With r²SCAN with HSE06 band edges, we obtain for interstitial I in Li2(OH)I (Pnma) a transition level ε(+1/0) measured from the VBM of 1.66 eV, a transition level ε(+1/0) measured down from the CBM of 3.79 eV, a transition level ε(0/-1) measured from the VBM of 1.97 eV and a transition level ε(0/-1) measured down from the CBM of 3.48 eV.
Calculations on a Pm-3m ScAl3(100)/Pa-3 MgSe2(100) stack with r²SCAN+rVV10 (remark: this method failed a lab check: work of separation) yield a work of separation W_sep of 1.87 J m⁻².
With r2SCAN, we obtain for cubic UNi2Sn an ε_2^inter(3 eV) of 12 and an ε_2^inter(5 eV) of 13.
With HSE06, we obtain for orthorhombic Cu3MnSe2S2 (No. 35) a calculated smallest valence-to-conduction band separation at the same k-point of 0.57 eV.
With r²SCAN+rVV10, we obtain for trigonal MgHgTe2 (No. 156) an average volume per atom of 34.1 Å³ per atom.
With r2SCAN, we obtain for tetragonal Cu5GeP (No. 123) an average partial charge on copper by Bader partitioning of 0.17 e, an average partial charge on germanium by Bader partitioning of -0.20 e and an average partial charge on phosphorus by Bader partitioning of -0.66 e.
With r2SCAN, we obtain for orthorhombic La2Sc2O5 (No. 74) an E_f of -3.46 eV atom⁻¹.
Calculations on TlSe-type KInS2 (I4/mcm) (at 300 K) with r2SCAN yield a median phonon group velocity (heat-carrying modes, κ_max direction) of 2.8 km/s and a median relaxation time of heat-carrying phonons along the highest-κ direction of 7.4 ps.
Calculations on orthorhombic SrCu2Se2 (No. 62) with r2SCAN yield a Cu 3d orbital occupancy per atom of 9.8, a DOS-weighted average of E − E_VBM over occupied Cu 3d states of -2.41 eV, a Se 4p orbital occupancy per atom of 5.1 and a DOS-weighted average of E − E_VBM over occupied Se 4p states of -3.83 eV.
With PBEsol, we obtain for cubic BaZn3P3 (No. 223) a DOS near E_F (about ±0.4 eV) of 0.177 states/eV per atom.
Calculations on a Fm-3m Rb2TeCl6(100)/I41/a HfGeO4(001) heterostructure with r²SCAN+rVV10 with HSE06 band edges yield a VBM of Rb2TeCl6 relative to HfGeO4 of 1.91 eV and a CBM of Rb2TeCl6 relative to HfGeO4 of -1.26 eV.
With r²SCAN with HSE06 band edges, we obtain for N on O's site in Sm2O2(CN2) (P-3m1) a ZPL of the conduction-band-to-defect transition (initial charge state 0) of 3.50 eV, a relaxation energy E_rel (electron capture, initial charge 0) of 0.82 eV, a ⟨ħω⟩ (e⁻ capture, initial q = 0) of 52 meV, a lower bound on the HR factor for electron capture at charge 0 of 15.7, a configuration-coordinate crossing-point barrier for electron capture by the 0 charge state of 2.18 eV and an emission maximum assuming radiative electron capture by a center of charge 0 of 2.68 eV.
With PBEsol, we obtain for hexagonal Pd2Si3 (No. 194) (uniaxial strain ∥ [0001]: +1.2%) an average volume per atom of 15.6 Å³ per atom.
With r2SCAN, we obtain for orthorhombic Ca2Pt4Ga3 (No. 64) an ε_2^inter(3 eV) of 11 and an ε_2^inter(5 eV) of 5.7.
With r²SCAN+rVV10, we obtain for orthorhombic K2LaCl5 (No. 62) a second-order elastic constant C11 of 31.5 GPa, a second-order elastic constant C12 of 16.9 GPa, a second-order elastic constant C13 of 10.6 GPa, a second-order elastic constant C22 of 50.6 GPa, a second-order elastic constant C23 of 20.2 GPa and a second-order elastic constant C33 of 39.0 GPa.
With r2SCAN, we obtain for trigonal Sr3Mg2Cu2P4 (No. 164) an rms displacement of P along c at 298 K of 0.089 Å and an rms thermal displacement of P atoms normal to the c axis at 298 K of 0.079 Å.